compound & symmetry & system & method & surface ionisation energy [eV] \\
\hline
α-FeP$_{4}$ & P2$_{1}$/c & (001) facet, outermost layer a half layer of P, subsurface P, 2 P and Fe, from the bulk band edges & HSE06 & 5.89 \\
ScVPt2Sn2 & Pmn21 & (010) surface, ending in VPtSn over Pt, from the bulk band edges & r2SCAN & 4.67 \\
YB$_{3}$O$_{6}$ & Ibam & (011) facet, outermost layer O, subsurface O and B, from the bulk band edges & HSE06 & 8.90 \\
C$_{12}$H$_{12}$Br$_{2}$N$_{2}$Zn & P$\bar{1}$ & (01$\bar{1}$) facet, outermost layer Br, subsurface H, H (out of 3 H), a half layer of C, C, ZnH (out of ZnCH$_{2}$), N, H, CBr, CH$_{2}$ (out of CH$_{3}$) and 2 C, from the bulk band edges & r2SCAN+rVV10 & 6.91 \\
InCuP$_{2}$Se$_{6}$ & P$\bar{3}$1c & (0001) facet & r2SCAN+rVV10 & 5.22 \\
Cd$_{2}$MgSe$_{3}$ & Imm2 & (010) facet & r2SCAN & 6.29 \\
AlMgLa$_{3}$S$_{7}$ & P6$_{3}$ & (11$\bar{2}$0) facet, outermost layer La, subsurface LaS$_{2}$, from the bulk band edges & r2SCAN & 4.47 \\
Ga$_{2}$Mg$_{2}$S$_{5}$ & P$\bar{3}$m1 & 2D slab, 1L & r2SCAN+D3(BJ) & 5.74 \\